MgCdAl4O8 (F-43m); r2SCAN+D3(BJ) (remark: doubtful); harmonic mean of the directional hole effective masses 1.129 m0
C34H16 (P21/c), -2.25% biaxial strain in the (001) plane; SCAN+rVV10; harmonic mean of the directional hole effective masses 2.764 m0
hexagonal Ba3MgO4 (P6_3/mmc); AM05; harmonic mean of the directional hole effective masses 0.563 m0
monoclinic KLu2NbO6 (C2/m); r2SCAN+D3(BJ) (remark: doubtful); harmonic mean of the directional hole effective masses 1.966 m0